Q: What does r²SCAN give for Zr2ZnP [Amm2]?
A: The mean interband ε2 from 800 to 2500 nm is 23.

Q: What does r²SCAN give for rhombohedral Zr<sub>6</sub>IrIn [R-3]?
A: The volume is 21.4 Å³ per atom.

Q: What does r²SCAN+U+rVV10 give for the (100) surface of Mn(OH)Cl [Pnma] (ending in Cl (out of OHCl) over Mn, OH (out of OHCl), OHCl, Mn, Mn, OHCl and OHCl)?
A: The surface energy is 0.62 J/m².

Q: What does r²SCAN with HSE06 band edges give for a vacant oxygen site in monoclinic Ca<sub>11</sub>Al<sub>14</sub>O<sub>32</sub> [C2] (Wyck. 4c, x/a = 0.22, y/b = 0.3, z/c = 0.63) (remark: further charges may be stable)?
A: The unpaired electrons (charge +2) is 0.00, the unpaired electrons (charge +1) is 1 and the unpaired electrons (charge 0) is 0.00.

Q: What does r²SCAN give for orthorhombic LaCuAl<sub>2</sub> [Cmcm]?
A: The reflectance (450 nm) is 52 %, the reflectance (550 nm) is 50 %, the reflectance (633 nm) is 51 % and the reflectance (650 nm) is 51 %.

Task: estimate the HSE06 result for orthorhombic ZnBe<sub>2</sub>S<sub>3</sub> [Imm2].
Answer: energy of formation -1.10 eV per atom

Q: What does r²SCAN give for BeO [F-43m]?
A: The largest Pockels coefficient is 0.72 pm/V, the largest n3r is 3.68 pm/V, the largest n3r over the permittivity along the field is 0.54 pm/V and the refractive index is 1.719.
When BeO (hexagonal, P63mc) is measured, the refractive index is 1.72 (at 589 nm).

Task: estimate the r²SCAN result for rhombohedral KBa<sub>3</sub>IrO<sub>6</sub> [R-3c].
Answer: energy of formation -2.20 eV per atom